First-principles data

According to r2SCAN+U, Ge2MoO6 (C2/c) has a band gap pressure coefficient of 31.3 meV/GPa, a calculated dE_g/d ln V of -2.53 eV, a logarithmic derivative of the magnetic moment with respect to volume of 0.09 and an incompressibility K of 80.8 GPa.
According to r²SCAN, Y3AgIn3 (C2/m, No. 12) has a D(EF) of 0.59 per eV per atom.
At the PBEsol level, open-framework silicon (Si24) (+3.38% shear strain between [010] and [001]) shows a min. optical phonon freq. at Γ (imag. as negative) of 54.75 cm⁻¹.
At the r2SCAN+rVV10 level, orthorhombic yttrium fluoride (101) on a monoclinic gadolinium niobate (010) substrate shows a work of separation W_sep of 0.93 J/m2, a smallest cross-interface atomic separation of 2.22 angstrom and an interface dipole of -0.09 eV.
At the r²SCAN level, LaNi5Cu7 (Imm2) shows a mean net atomic charge of La from Bader analysis of 1.52 e, a mean net atomic charge of Ni from Bader analysis of -0.24 e and a mean net atomic charge of Cu from Bader analysis of -0.05 e.
According to r2SCAN with HSE06 band edges, Tb substituting for K (TbK) in K6Si2O7 (P21/c, No. 14) (site 4e at 0.29 0.53 0.05, in the growth that favours it most) (remark: further charges may be stable) has a formation energy ΔEf with the Fermi level at the center of the bandgap of -0.10 eV.
At the r²SCAN level, the 193Ir Mössbauer spectrum of Zr6Co2Ir (Immm, No. 71) shows a mean IS (vs. metallic Ir) of 1.66 mm/s.
According to r²SCAN, PtAuSn4 (P4/mmm, No. 123) has a Pt-5d N(EF) per eV per Pt atom of 0.24, an Au-5d N(EF) per eV per Au atom of 0.11, a Sn-5s N(EF) per eV per Sn atom of 0.13 and a Sn-5p N(EF) per eV per Sn atom of 0.33.
At the r²SCAN level, Ag6GaAl (R-3) shows an average Bader volume of Ag of 18.7 Å3, an average Bader volume of Ga of 16.1 Å3 and an average Bader volume of Al of 12.2 Å3.
At the r2SCAN with spin–orbit coupling level, electrons in the conduction band of Hf2ZrSe6 (C2/m, No. 12) (remark: The undoped crystal's own electrons and holes change the coefficient by 10 μV/K or more up to 10¹⁸ per cm³ at 600 K and up to 10¹⁹ at 900 K, and the second set's often at heavier doping and lower temperature too. Those values hang on the gap, and on giving electrons and holes the same relaxation time. r2SCAN usually makes a gap too narrow. HSE06 gives these bands a gap of 0.77 eV) shows a thermopower S with 1e+18 carriers/cm³ at 600 K of -322 uV/K, a thermopower S with 1e+19 carriers/cm³ at 600 K of -426 uV/K, a thermopower S with 1e+20 carriers/cm³ at 600 K of -240 uV/K and a thermopower S with 1e+21 carriers/cm³ at 600 K of -81 uV/K.
At the r²SCAN level, W2P3 (C2/m, No. 12) shows a mean net atomic charge of W from Bader analysis of 0.98 e and a mean net atomic charge of P from Bader analysis of -0.65 e.
According to r2SCAN+rVV10 with HSE06 band edges, O on As's site in BeCdSn2As4 (I-4) (in the growth that favours it most) has a charge-state +1 formation energy (EF at the VB maximum) of 3.64 eV, a charge-state 0 formation energy (EF at the VB maximum) of 3.64 eV and a charge-state -1 formation energy (EF at the VB maximum) of 3.84 eV.
According to r²SCAN, Ni3P (trinickel phosphide) (P42/n, No. 86) (remark: metallic, and in good metals electrons carry most of the heat) has a bulk/shear modulus ratio of 3.72, a longitudinal acoustic velocity of 6.09 km s⁻¹, a transverse elastic wave velocity vt of 2.71 km s⁻¹, a mean sound velocity vm of 3.06 km s⁻¹, a Debye temperature of 414 K and a lower limit of lattice thermal conductivity of 1.3 W/(m·K).
At the r²SCAN level, Cu2MnTe2 (F-43m, No. 216) shows an n-type DOS effective mass of 4.6 m_0, an effective density of states for electrons at T = 300 K of 2.5e+20 cm^-3, a CB1–CB2 separation within the CBM spin channel of 0.00 eV, a hole eff. mass of 0.50 m_0, a hole DOS mass mdh of 1.3 m_0 and an effective density of states in the valence band at 300 K of 3.8e+19 cm^-3.
According to r²SCAN, Sr2NiRhGa4 (Amm2) has an occupation n_4p per Ga atom of 2.4 and an EF-referenced center of mass of the occupied Ga 4p partial DOS of -2.73 eV.
At the r²SCAN level, DyCo3B2 (P6/mmm) shows a real part of the relative permittivity at 633 nm of -0.67 and an imaginary part of the dielectric constant at a wavelength of 633 nm of 21.